DFT results

[r2SCAN] Al3Cu2Sc2ZnZr in Amm2, no. 38: unit cell volume = 304.3 Å³, number of formula units Z = 2
[r2SCAN] Al3O6V in Cm, no. 8: unit-cell volume (20 atoms) = 184.3 Å³
[r2SCAN] Pt3SeTe5 in P31m: volume of the unit cell (9 atoms) = 227.6 Å³
[PBEsol] TaSi in P-6m2: unit-cell volume = 31.28 Å³, number of formula units Z = 1, volume per atom = 15.64 Å³